## Lu2Ta2O7 (space group Fd-3m), electrons
r²SCAN with spin–orbit coupling results
remark: The undoped crystal's own electrons and holes change the coefficient by 10 μV/K or more up to 10²¹ per cm³ at 300 K, up to 10²¹ at 600 K and up to 10²¹ at 900 K, and the second set's often at heavier doping and lower temperature too. Those values, of which some even have their sign reversed, hang on the overlap, and on giving electrons and holes the same relaxation time. r2SCAN can close a real gap. HSE06 gives these bands no gap
Seebeck coefficient at 900 K (doping 1e+18 per cm³): 15 μV/K
Seebeck coefficient at 900 K (doping 1e+19 per cm³): 15 μV/K
Seebeck coefficient at 900 K (doping 1e+20 per cm³): 12 μV/K
Seebeck coefficient at 900 K (doping 1e+21 per cm³): -15 μV/K

## orthorhombic ScTaIr₂Sb₂ (space group Pmn2₁), conduction-band electrons
HSE06 with spin–orbit coupling results
Seebeck coefficient at 900 K (doping 1e+18 per cm³): -594 μV/K
Seebeck coefficient at 900 K (doping 1e+19 per cm³): -407 μV/K
Seebeck coefficient at 900 K (doping 1e+20 per cm³): -223 μV/K
Seebeck coefficient at 900 K (doping 1e+21 per cm³): -88 μV/K

## rhombohedral AgTaO$_3$ (space group R-3c), n-type carriers
HSE06 with spin–orbit coupling results
Seebeck coefficient at 900 K (doping 1e+18 per cm³): -734 μV/K
Seebeck coefficient at 900 K (doping 1e+19 per cm³): -535 μV/K
Seebeck coefficient at 900 K (doping 1e+20 per cm³): -338 μV/K
Seebeck coefficient at 900 K (doping 1e+21 per cm³): -149 μV/K

## trigonal Ho$_2$O$_2$S (space group P-3m1), hole carriers
r²SCAN with spin–orbit coupling results
Seebeck coefficient at 900 K (doping 1e+18 per cm³): 726 μV/K
Seebeck coefficient at 900 K (doping 1e+19 per cm³): 528 μV/K
Seebeck coefficient at 900 K (doping 1e+20 per cm³): 332 μV/K
Seebeck coefficient at 900 K (doping 1e+21 per cm³): 147 μV/K

## tetragonal ZrCuGeAs (space group P4/nmm), hole carriers
r²SCAN with spin–orbit coupling results
remark: The undoped crystal's own electrons and holes change the coefficient by 10 μV/K or more up to 10²¹ per cm³ at 300 K, up to 10²¹ at 600 K and up to 10²¹ at 900 K, and the second set's often at heavier doping and lower temperature too. Those values, of which some even have their sign reversed, hang on the overlap, and on giving electrons and holes the same relaxation time. r2SCAN can close a real gap
Seebeck coefficient at 900 K (doping 1e+18 per cm³): -17 μV/K
Seebeck coefficient at 900 K (doping 1e+19 per cm³): -16 μV/K
Seebeck coefficient at 900 K (doping 1e+20 per cm³): -15 μV/K

## tetragonal CaTe$_2$ (space group I4/mcm), hole carriers
r²SCAN with spin–orbit coupling results
remark: The undoped crystal's own electrons and holes change the coefficient by 10 μV/K or more up to 10¹⁸ per cm³ at 300 K, up to 10¹⁹ at 600 K and up to 10²⁰ at 900 K, and the second set's often at heavier doping and lower temperature too. Those values, of which some even have their sign reversed, hang on the gap, and on giving electrons and holes the same relaxation time. r2SCAN usually makes a gap too narrow. HSE06 gives these bands a gap of 0.58 eV
Seebeck coefficient at 900 K (doping 1e+18 per cm³): -53 μV/K
Seebeck coefficient at 900 K (doping 1e+19 per cm³): -8 μV/K
Seebeck coefficient at 900 K (doping 1e+20 per cm³): 129 μV/K

## CoAsS (space group Pca21), holes
r²SCAN with spin–orbit coupling results
remark: The undoped crystal's own electrons and holes change the coefficient by 10 μV/K or more up to 10¹⁸ per cm³ at 900 K, and the second set's often at heavier doping and lower temperature too. Those values hang on the gap, and on giving electrons and holes the same relaxation time. r2SCAN usually makes a gap too narrow. HSE06 gives these bands a gap of 1.73 eV
Seebeck coefficient at 900 K (doping 1e+18 per cm³): 433 μV/K
Seebeck coefficient at 900 K (doping 1e+19 per cm³): 575 μV/K
Seebeck coefficient at 900 K (doping 1e+20 per cm³): 387 μV/K
Seebeck coefficient at 900 K (doping 1e+21 per cm³): 195 μV/K

## orthorhombic Zn$_2$NI (space group Pnma), n-type carriers
r²SCAN with spin–orbit coupling results
Seebeck coefficient at 900 K (doping 1e+18 per cm³): -433 μV/K
Seebeck coefficient at 900 K (doping 1e+19 per cm³): -241 μV/K
Seebeck coefficient at 900 K (doping 1e+20 per cm³): -89 μV/K

## monoclinic PdSO$_4$ (space group C2/c), n-type carriers
HSE06 with spin–orbit coupling results
Seebeck coefficient at 900 K (doping 1e+18 per cm³): -770 μV/K
Seebeck coefficient at 900 K (doping 1e+19 per cm³): -572 μV/K
Seebeck coefficient at 900 K (doping 1e+20 per cm³): -374 μV/K
Seebeck coefficient at 900 K (doping 1e+21 per cm³): -180 μV/K

## orthorhombic ZrGeSe₃S (space group Cmc2₁), conduction-band electrons
HSE06 with spin–orbit coupling results
Seebeck coefficient at 900 K (doping 1e+18 per cm³): -679 μV/K
Seebeck coefficient at 900 K (doping 1e+19 per cm³): -486 μV/K
Seebeck coefficient at 900 K (doping 1e+20 per cm³): -290 μV/K
Seebeck coefficient at 900 K (doping 1e+21 per cm³): -105 μV/K

## monoclinic Ca$_2$AgScTe$_4$ (space group P2/m), hole carriers
r²SCAN with spin–orbit coupling results
remark: The undoped crystal's own electrons and holes change the coefficient by 10 μV/K or more up to 10¹⁹ per cm³ at 600 K and up to 10²⁰ at 900 K, and the second set's often at heavier doping and lower temperature too. Those values, of which some even have their sign reversed, hang on the gap, and on giving electrons and holes the same relaxation time. r2SCAN usually makes a gap too narrow. HSE06 gives these bands a gap of 0.77 eV
Seebeck coefficient at 900 K (doping 1e+18 per cm³): -27 μV/K
Seebeck coefficient at 900 K (doping 1e+19 per cm³): 64 μV/K
Seebeck coefficient at 900 K (doping 1e+20 per cm³): 205 μV/K
Seebeck coefficient at 900 K (doping 1e+21 per cm³): 100 μV/K

## monoclinic NaBN$_2$H$_6$ (space group P2$_1$/c), hole carriers
HSE06 with spin–orbit coupling results
remark: The holes are so heavy that they may hop rather than move in bands, which the calculation assumes
Seebeck coefficient at 900 K (doping 1e+18 per cm³): 815 μV/K
Seebeck coefficient at 900 K (doping 1e+19 per cm³): 616 μV/K
Seebeck coefficient at 900 K (doping 1e+20 per cm³): 418 μV/K
Seebeck coefficient at 900 K (doping 1e+21 per cm³): 214 μV/K

## trigonal SmH$_3$, n-type carriers
r²SCAN with spin–orbit coupling results
remark: The undoped crystal's own electrons and holes change the coefficient by 10 μV/K or more up to 10¹⁸ per cm³ at 300 K, up to 10¹⁹ at 600 K and up to 10¹⁹ at 900 K, and the second set's often at heavier doping and lower temperature too. Those values, of which some even have their sign reversed, hang on the gap, and on giving electrons and holes the same relaxation time. r2SCAN usually makes a gap too narrow. In the DFT code and without spin-orbit coupling, HSE06 gives these bands a gap of 0.43 eV
Seebeck coefficient at 900 K (doping 1e+18 per cm³): 15 μV/K
Seebeck coefficient at 900 K (doping 1e+19 per cm³): -66 μV/K
Seebeck coefficient at 900 K (doping 1e+20 per cm³): -149 μV/K

## rhombohedral Cd$_4$SeS$_3$ (space group R3m), hole carriers
r²SCAN with spin–orbit coupling results
Seebeck coefficient at 900 K (doping 1e+18 per cm³): 613 μV/K
Seebeck coefficient at 900 K (doping 1e+19 per cm³): 423 μV/K
Seebeck coefficient at 900 K (doping 1e+20 per cm³): 238 μV/K
Seebeck coefficient at 900 K (doping 1e+21 per cm³): 107 μV/K

## AgAlSnS4 (space group Imma), holes
HSE06 with spin–orbit coupling results
Seebeck coefficient at 900 K (doping 1e+18 per cm³): 792 μV/K
Seebeck coefficient at 900 K (doping 1e+19 per cm³): 596 μV/K
Seebeck coefficient at 900 K (doping 1e+20 per cm³): 398 μV/K
Seebeck coefficient at 900 K (doping 1e+21 per cm³): 204 μV/K

## monoclinic CaGaSbO$_5$ (space group C2/c), n-type carriers
HSE06 with spin–orbit coupling results
Seebeck coefficient at 900 K (doping 1e+18 per cm³): -505 μV/K
Seebeck coefficient at 900 K (doping 1e+19 per cm³): -309 μV/K
Seebeck coefficient at 900 K (doping 1e+20 per cm³): -134 μV/K